- rock-salt MnN, single carbon impurity atom: r²SCAN heat of solution of C on N's site 1.07 eV, heat of solution of C on N's site at saturation 1.07 eV, change of volume by one atom of C on N's site -1.1 Å³